{"compound": "Sc2CuGe2", "space_group": "C2/m", "method": "r2SCAN meta-GGA", "magnetic moment [μB/formula unit]": 0.39}
{"compound": "Ba3Sn2As4", "space_group": "P2/m, #10", "method": "r2SCAN meta-GGA", "magnetic moment [μB/formula unit]": 0.00}
{"compound": "Mg8Hg7RuSe8S8", "space_group": "Cm", "method": "r2SCAN+rVV10", "magnetic moment [μB/formula unit]": 4.00}
{"compound": "W2MoC3", "space_group": "R32", "method": "r2SCAN meta-GGA", "magnetic moment [μB/formula unit]": 0.00}
{"compound": "NaNiVO4", "space_group": "Cmcm, #63", "method": "DFT (PBEsol)", "remark": "doubtful; another spin order may be lower", "magnetic moment [μB/formula unit]": 2.00}
{"compound": "LiCdPO4", "space_group": "Pna21, #33", "method": "r2SCAN meta-GGA", "magnetic moment [μB/formula unit]": 0.00}
{"compound": "K2U2ZrSe6", "space_group": "C2/m, #12", "method": "r2SCAN+rVV10", "magnetic moment [μB/formula unit]": 6.00}
{"compound": "Ag2VCl5Br", "space_group": "I4mm, #107", "method": "vdW-DF2", "remark": "another spin order may be lower", "magnetic moment [μB/formula unit]": 1.29}